DFT results

Within EAM (force field), orthorhombic TaW (Cmme, orthorhombic) is found to have a unit cell volume of 134.5 Å³ and a number of formula units Z of 4.
Within DFT-PBEsol, hexagonal InAuNd (P-62m, hexagonal) is found to have a unit cell volume (9 atoms) of 212.1 Å³.
Within AM05, hexagonal LaLi4Rb (P6/mmm, hexagonal) is found to have a unit cell volume (6 atoms) of 212.0 Å³.
Within BEEF-vdW, orthorhombic Zn3Pd2NiSc6 (Cmmm, orthorhombic) is found to have a unit cell volume of 439.0 Å³, a number of formula units Z of 2 and a volume per atom of 18.29 Å³.
Within DFT (LDA), hexagonal close-packed La is found to have a unit cell volume of 65.59 Å³ and a number of atoms in the cell of 2.
SmRhBi (Pnma) was studied in r2SCAN+rVV10, where its unit cell volume equals 273.7 Å³ and its number of formula units Z equals 4.
Within BEEF-vdW, monoclinic VB3 (C2/m, monoclinic) is found to have a unit cell volume of 124.3 Å³ and a number of atoms in the cell of 16.
Within DFT-PBEsol, triclinic Te4Se5 (P1, triclinic) is found to have a unit cell volume of 248.2 Å³ and a number of formula units Z of 1.